DFT results

Q: What does r2SCAN+rVV10 give for monoclinic K2AcSbTe4 (P2/m, #10)?
A: The Sb 5s-band center vs. VBM (occupied states) is -8.13 eV, the number of electrons in occupied 5p states per Sb atom is 2.5, the number of electrons in occupied 5s states per Te atom is 1.8, the Te 5s-band center vs. VBM (occupied states) is -9.88 eV, the number of electrons in occupied 5p states per Te atom is 4.7 and the Te 5p-band center vs. VBM (occupied states) is -1.30 eV.